Simulation summary

Q: What does r2SCAN give for Ba2AlH7 [C2/c]?
A: The vibrational entropy (50 K) is 20 J/(mol K), the vibrational entropy (100 K) is 52 J/(mol K), the vibrational entropy (200 K) is 101 J/(mol K), the vibrational entropy (298 K) is 141 J/(mol K), the vibrational entropy (600 K) is 249 J/(mol K) and the vibrational entropy (1000 K) is 355 J/(mol K).

Task: estimate the r2SCAN result for orthorhombic ZrNbO$_{4}$F [P222$_{1}$].
Answer: vibrational entropy (50 K) 9.1 J/(mol K), vibrational entropy (100 K) 36.4 J/(mol K), vibrational entropy (200 K) 95.2 J/(mol K), vibrational entropy (298 K) 144.2 J/(mol K), vibrational entropy (600 K) 248.5 J/(mol K) and vibrational entropy (1000 K) 333.2 J/(mol K)

Task: estimate the r2SCAN+U result for monoclinic Cu$_{2}$NiGeO$_{4}$ [P2/m].
Answer: vibrational entropy (50 K) 12.0 J/(mol K), vibrational entropy (100 K) 42.4 J/(mol K), vibrational entropy (200 K) 104.8 J/(mol K), vibrational entropy (298 K) 159.2 J/(mol K), vibrational entropy (600 K) 278.4 J/(mol K) and vibrational entropy (1000 K) 375.2 J/(mol K)

Task: estimate the r2SCAN result for orthorhombic Ru$_{3}$Al$_{2}$B$_{2}$ [Cmmm].
Answer: vibrational entropy (50 K) 7.7 J/(mol K), vibrational entropy (100 K) 34.3 J/(mol K), vibrational entropy (200 K) 95.9 J/(mol K), vibrational entropy (298 K) 147.7 J/(mol K), vibrational entropy (600 K) 256.2 J/(mol K) and vibrational entropy (1000 K) 341.6 J/(mol K)

Task: estimate the r2SCAN result for orthorhombic PbPdO$_{2}$ [Imma].
Answer: vibrational entropy (50 K) 14.0 J/(mol K), vibrational entropy (100 K) 36.8 J/(mol K), vibrational entropy (200 K) 75.6 J/(mol K), vibrational entropy (298 K) 106.0 J/(mol K), vibrational entropy (600 K) 168.4 J/(mol K) and vibrational entropy (1000 K) 218.0 J/(mol K)

Q: What does r2SCAN give for apatite Ca$_{5}$(PO$_{4}$)$_{3}$F?
A: The vibrational entropy (50 K) is 23 J/(mol K), the vibrational entropy (100 K) is 97 J/(mol K), the vibrational entropy (200 K) is 254 J/(mol K), the vibrational entropy (298 K) is 386 J/(mol K), the vibrational entropy (600 K) is 680 J/(mol K) and the vibrational entropy (1000 K) is 928 J/(mol K).
Experiment gives Ca5(PO4)3F (P63/m) a standard entropy of 776 J/(mol K) for Ca10(PO4)6F2 (apatite, 298 K).

Task: estimate the r2SCAN result for InNbTeO5(TeO3) [Pca21].
Answer: vibrational entropy (50 K) 22 J/(mol K), vibrational entropy (100 K) 71 J/(mol K), vibrational entropy (200 K) 172 J/(mol K), vibrational entropy (298 K) 256 J/(mol K), vibrational entropy (600 K) 436 J/(mol K) and vibrational entropy (1000 K) 581 J/(mol K)

Q: What does r2SCAN give for orthorhombic YRhB$_{4}$ [Pbam]?
A: The vibrational entropy (50 K) is 3.0 J/(mol K), the vibrational entropy (100 K) is 16.8 J/(mol K), the vibrational entropy (200 K) is 53.4 J/(mol K), the vibrational entropy (298 K) is 88.2 J/(mol K), the vibrational entropy (600 K) is 171.6 J/(mol K) and the vibrational entropy (1000 K) is 242.4 J/(mol K).